When MoN(10-10) [P63mc] on a NaHoS2(10-14) [R-3m] substrate is calculated with r2SCAN+rVV10 with HSE06 band edges (remark: this method failed a lab check: a barrier's change between two metals on one substrate; 4f levels left out), the n-type Schottky barrier is 1.03 eV and the p-type Schottky barrier is 2.08 eV.
We ran r2SCAN+rVV10 on non-crystalline Hf0.77Ta0.17Al0.06O2.055 (remark: a learned potential made the glass) and found that its harmonic phonon specific heat at 500 K is 0.333 J/g·K and its harmonic phonon specific heat at 600 K is 0.345 J/g·K.